Simulation summary

Crystal	Symmetry	Theory	Result
RbTlHfSe3	P2_1/m	r2SCAN+rVV10	cell volume V 349.2 Å³; number of formula units Z 2
Ni7Pd	Fm-3m	PBEsol	unit cell volume (32 atoms) 351.7 Å³
Rb2ZrCl4F2	C2/m	r2SCAN+rVV10	cell volume V (Z = 2) 443.2 Å³; volume per atom 24.62 Å³
BaSrZr2O6	Amm2	MACE-MPA-0 (machine-learned potential)	cell volume V 302.5 Å³; number of formula units Z 2
Al5Sb3Te3	I2_12_12_1	r2SCAN+rVV10	unit cell volume 1339 Å³; number of atoms in the cell 44; volume per atom 30.43 Å³
Ca4Sb2S	I4/mmm	r2SCAN+rVV10	volume of the unit cell (14 atoms) 428.0 Å³
Rb2TiBr4I2	C2/m	LDA	volume of the conventional unit cell 572.5 Å³; number of formula units Z 2; volume per atom 31.80 Å³
Mg4Ti3O10	P1	HSE06	volume of the unit cell (Z = 4) 744.6 Å³